First-principles data

formula, space group, case, theory, result
Al6Cu6Ca, "Immm, No. 71", -, DFT (r2SCAN), imaginary part of the interband dielectric function at 3 eV 17; imaginary part of the interband dielectric function at 5 eV 6.4
cadmium telluride (CdTe), "P6422, No. 181", "I-for-Te substitution, under the most favorable growth conditions for the defect", r2SCAN+rVV10 with HSE06 band edges, energy of formation for net charge +1 with the electron chemical potential at the VBM -0.48 eV; energy of formation for net charge 0 with the electron chemical potential at the VBM 0.44 eV